Calculated properties

According to r2SCAN+U, tetragonal Ba₃V₂O₇ [I4/mmm, No. 139] has an energy above hull of 52 meV/atom and a density of 6.17 g/cm³.

According to r2SCAN+U, tetragonal Li₂CeNpF₈ [I4̄, No. 82] has an energy above hull of 43 meV/atom and a density of 5.60 g/cm³.

At the r2SCAN+rVV10 level, tetragonal Ba₂Sr₂P₂O [I4/mmm, No. 139] shows an energy above hull of 0.0 meV/atom, a cohesive energy of 4.45 eV/atom and a density of 4.45 g/cm³.

At the r2SCAN+rVV10 level, rhombohedral SnGe₃Te₄ [R3m, No. 160] shows an energy above hull of 38 meV/atom, a cohesive energy of 3.29 eV/atom, a density of 6.10 g/cm³ and a formation energy with spin-orbit coupling of -0.076 eV/atom.

At the r2SCAN+rVV10 level, triclinic C₁₃H₁₁CuN₃O₆ [P1̄, No. 2] shows an energy above hull of 256 meV/atom, a cohesive energy of 5.08 eV/atom and a density of 1.94 g/cm³.

According to r2SCAN+rVV10, monoclinic RbK₅Br₆ [C2/m, No. 12] has an energy above hull of 3 meV/atom, a cohesive energy of 3.17 eV/atom and a density of 2.94 g/cm³.

At the r2SCAN+U level, triclinic CaLa₂CoO₆ [P1̄, No. 2] shows an energy above hull of 43 meV/atom and a density of 6.13 g/cm³.

According to r2SCAN+rVV10, rhombohedral KBiZn₂Cl₈ [R3̄, No. 148] has an energy above hull of 44 meV/atom, a cohesive energy of 2.93 eV/atom, a density of 3.48 g/cm³ and a formation energy with spin-orbit coupling of -1.447 eV/atom.

According to r²SCAN, orthorhombic lanthanum nitride (LaN) [Pmmn, No. 59] has an energy above hull of 11 meV/atom, a cohesive energy of 5.88 eV/atom and a density of 6.79 g/cm³. Experimentally, LaN (Fm-3m) has a cohesive energy of 289 kcal/mol (six-coordinate structure) and a density of 6.73 g/cm³.

At the r2SCAN+rVV10 level, monoclinic SnGeO₃ [P2₁/c, No. 14] shows an energy above hull of 128 meV/atom, a cohesive energy of 4.83 eV/atom, a density of 4.53 g/cm³ and a formation energy with spin-orbit coupling of -1.609 eV/atom.

According to r²SCAN, rhombohedral K₂PbTe₃O₁₂ [R3̄m, No. 166] has an energy above hull of 0.0 meV/atom, a cohesive energy of 3.79 eV/atom, a density of 5.26 g/cm³ and a formation energy with spin-orbit coupling of -1.239 eV/atom.

According to r²SCAN, monoclinic potassium dihydrogen phosphate (KH₂PO₄) [P2/c, No. 13] has an energy above hull of 34 meV/atom, a cohesive energy of 4.46 eV/atom and a density of 2.23 g/cm³. In the lab, KH2PO4 (tetragonal, I-42d) shows a density of 2.338 g/cm³ (specific gravity).

According to r²SCAN, monoclinic LaP₇ [P2₁/c, No. 14] has an energy above hull of 0.0 meV/atom, a cohesive energy of 3.98 eV/atom and a density of 3.57 g/cm³. Measurements on it find a density of 3.67 g/cm³ (single crystal, X-ray diffraction).

At the r2SCAN+rVV10 level, orthorhombic C₂H₂AgClN₂S₂ [P2₁2₁2₁, No. 19] shows an energy above hull of 237 meV/atom, a cohesive energy of 4.09 eV/atom and a density of 2.90 g/cm³.

According to r2SCAN+rVV10, CsLi2SbS4 [I-42m] has an energy above hull of 50 meV/atom, a cohesive energy of 3.38 eV/atom, a density of 3.13 g/cm³ and a formation energy with spin-orbit coupling of -0.989 eV/atom.

At the r²SCAN level, orthorhombic Y₃TaO₇ [C222₁, No. 20] shows an energy above hull of 0.0 meV/atom, a cohesive energy of 7.37 eV/atom, a density of 6.35 g/cm³ and a formation energy with spin-orbit coupling of -3.715 eV/atom.

At the r2SCAN+rVV10 level, monoclinic AlSeCl [C2/m, No. 12] shows an energy above hull of 7 meV/atom, a cohesive energy of 3.96 eV/atom and a density of 3.01 g/cm³. Experiment gives AlSeCl (monoclinic, P21/m) a density of 2.43 g/cm³.

At the r2SCAN+rVV10 level, triclinic C₈H₁₀BrNO [P1̄, No. 2] shows an energy above hull of 156 meV/atom, a cohesive energy of 4.71 eV/atom and a density of 1.81 g/cm³.

At the r2SCAN+U level, triclinic Ce₆OsBr₁₀ [P1̄, No. 2] shows an energy above hull of 0.0 meV/atom and a density of 4.95 g/cm³.

At the r2SCAN+rVV10 level, tetragonal Tl₂SnIBrCl₂ [I4mm, No. 107] shows an energy above hull of 69 meV/atom, a cohesive energy of 2.90 eV/atom, a density of 5.34 g/cm³ and a formation energy with spin-orbit coupling of -0.885 eV/atom.

At the r²SCAN level, rhombohedral Ag₆InF₁₂ [R3̄, No. 148] shows an energy above hull of 9 meV/atom, a cohesive energy of 3.18 eV/atom and a density of 5.83 g/cm³.

According to r2SCAN+rVV10, Na2ZnPo2 [Ibam] has an energy above hull of 0.0 meV/atom, a cohesive energy of 2.45 eV/atom, a density of 5.82 g/cm³ and a formation energy with spin-orbit coupling of -0.605 eV/atom.

According to r²SCAN, RbTh2(PO4)3 [C2/c] has an energy above hull of 0.0 meV/atom, a cohesive energy of 6.30 eV/atom, a density of 5.64 g/cm³ and a formation energy with spin-orbit coupling of -3.139 eV/atom. Measurements on RbTh2(PO4)3 (monoclinic, Cc) find a density of 5.804 g/cm³ (X-ray diffraction).

At the r2SCAN+rVV10 level, K5CuTeS2 [P4/mmm] shows an energy above hull of 85 meV/atom, a cohesive energy of 2.97 eV/atom, a density of 2.09 g/cm³ and a formation energy with spin-orbit coupling of -1.034 eV/atom.

According to r2SCAN+rVV10, Si(SO4)2 [C2/m] has an energy above hull of 96 meV/atom, a cohesive energy of 4.69 eV/atom and a density of 2.82 g/cm³.

According to r²SCAN, orthorhombic Ba₅(BO₃)₃F [Pnma, No. 62] has an energy above hull of 0.0 meV/atom, a cohesive energy of 6.21 eV/atom and a density of 5.02 g/cm³.

According to r2SCAN+rVV10, monoclinic Cs₂KInBr₆ [P2₁/c, No. 14] has an energy above hull of 17 meV/atom, a cohesive energy of 3.06 eV/atom and a density of 4.02 g/cm³.

At the r²SCAN level, monoclinic CaLa₄Ir [P2₁/m, No. 11] shows an energy above hull of 68 meV/atom, a cohesive energy of 4.44 eV/atom, a density of 5.96 g/cm³ and a formation energy with spin-orbit coupling of -0.282 eV/atom.

At the r2SCAN+U level, triclinic Li₄Cr₃(CO₃)₆ [P1̄, No. 2] shows an energy above hull of 65 meV/atom and a density of 2.97 g/cm³.

According to r2SCAN+rVV10, tetragonal Cs₂K₂OCl₂ [I4/mmm, No. 139] has an energy above hull of 8 meV/atom, a cohesive energy of 3.12 eV/atom and a density of 3.19 g/cm³.

According to r²SCAN, monoclinic RbNbO(P₂O₇) [P2₁/c, No. 14] has an energy above hull of 14 meV/atom, a cohesive energy of 5.65 eV/atom and a density of 3.27 g/cm³.

At the r2SCAN+U level, monoclinic Y₂NiF₈ [C2/m, No. 12] shows an energy above hull of 49 meV/atom and a density of 4.51 g/cm³.